Q: What does r2SCAN+U give for Mo2O13P3 in #14?
A: The net spin moment is 0.06 μB/atom.

Q: What does r2SCAN+rVV10 give for AuHgTe2 in #14?
A: The net spin moment is 0.00 μB/atom.

Task: estimate the r2SCAN+D4 result for HTeO3 in #33.
Answer: net spin moment 0.00 μB/atom

Q: What does r2SCAN+U give for WO2 (tungsten dioxide) in #60?
A: The net spin moment is 0.67 μB/atom.

Q: What does r2SCAN+U give for CuTlPO4 in #15?
A: The net spin moment is 0.00 μB/atom.

Q: What does vdW-DF-cx give for Bi2Te3 (bismuth telluride) in #164?
A: The net spin moment is 0.00 μB/atom.

Q: What does r2SCAN+rVV10 give for SiN2O7 in #1 (remark: the magnetic order is undecided)?
A: The net spin moment is 0.00 μB/atom.

Q: What does r2SCAN meta-GGA give for RuSc2BiO8 in #65?
A: The net spin moment is 0.00 μB/atom.

Task: estimate the r2SCAN meta-GGA result for Ta3BiO9 in #11.
Answer: net spin moment 0.00 μB/atom

Task: estimate the r2SCAN meta-GGA result for TiTa4B6 in Cmmm.
Answer: net spin moment 0.00 μB/atom

Q: What does r2SCAN meta-GGA give for Mn5Sn7 in I4mm?
A: The net spin moment is 0.91 μB/atom.

Q: What does DFT (PBEsol) give for Be2Lu3Si3 in #63?
A: The net spin moment is 0.00 μB/atom.

Task: estimate the DFT (PBEsol) result for hexagonal Mn5Ge3 in P63/mcm.
Answer: net spin moment 1.56 μB/atom
As measured, Mn5Ge3 (P63/mcm) has a saturation moment per atom of 1.56 μB (D8_8, 0 K).

Q: What does r2SCAN+D4 give for Ge2Sb2Te5 (GST) in #156?
A: The net spin moment is 0.00 μB/atom.

Task: estimate the r2SCAN meta-GGA result for Ti3V3Ir2 in Pmm2.
Answer: net spin moment 0.00 μB/atom

Q: What does r2SCAN meta-GGA give for Ni4V4NbP4 in #87?
A: The net spin moment is 0.00 μB/atom.